Simulation summary

compound  space group  functional  result
AmBr2F  Cm  r2SCAN+rVV10  calculated electronic band gap of a single layer 0.55 eV; calculated Eg,dir (monolayer) 0.56 eV; calculated monolayer band gap with spin-orbit coupling 0.42 eV
monoclinic RbBaVS4  P21/m  r2SCAN+rVV10 shifted to the HSE06 gap  calculated energy difference ΔE (absorption onset minus band gap) 0.16 eV; direct absorption edge (α = 10 μm⁻¹) 2.91 eV; α_direct at λ = 589 nm 0.00 per μm; ideal solar cell efficiency for a 0.5 μm thick absorber with direct absorption only 9.0 %